We ran revPBE on K3B6O10Br (#160) and found that its unit cell volume (hexagonal axes) is 848.4 Å³ and its number of atoms in the cell is 60. We ran PBE0 on RbTeF5 (#107) and found that its unit cell volume (Z = 2) is 422.7 Å³ and its volume per atom is 30.19 Å³. We ran hybrid DFT (HSE06) on Ru2Rh4In5Ga (#107) and found that its conventional cell volume is 380.2 Å³, its number of formula units Z is 2 and its volume per atom is 15.84 Å³. When BaGa2SiO6 (C2/c) is calculated with DFT (r2SCAN), the cell volume (40 atoms) is 588.0 Å³.